B$_8$NbV (C2/m, monoclinic), at 12 GPa by PBEsol+DMFT → Sommerfeld constant 8.04 mJ/(mol K²)
Sr2Au2Ga (C2/m) by DFT-r2SCAN → energy above hull (E$_{hull}$) 44 meV/atom, E$_{coh}$ per atom 3.38 eV per atom, D(E$_F$) 0.67 per eV per atom, unenhanced Sommerfeld coefficient γ 7.90 mJ/(mol K²), volumetric mass density 8.05 g/cm3, formation enthalpy with spin-orbit coupling -0.733 eV per atom
CaCrO$_{12}$P$_3$Ti (R3c, rhombohedral) by r²SCAN+U → heat capacity C$_v$ at 50 K 40 J/(mol K), heat capacity C$_v$ at 100 K 113 J/(mol K), heat capacity C$_v$ at 200 K 225 J/(mol K), heat capacity C$_v$ at 298 K 292 J/(mol K), heat capacity C$_v$ at 600 K 387 J/(mol K), heat capacity C$_v$ at 1000 K 423 J/(mol K)
Co$_6$VW (P$\bar{6}$m2, hexagonal) by DFT-r2SCAN → energy above hull (E$_{hull}$) 74 meV/atom, E$_{coh}$ per atom 5.09 eV per atom, D(E$_F$) 0.28 per eV per atom, unenhanced Sommerfeld coefficient γ 5.20 mJ/(mol K²), volumetric mass density 11.05 g/cm3, formation enthalpy with spin-orbit coupling 0.035 eV per atom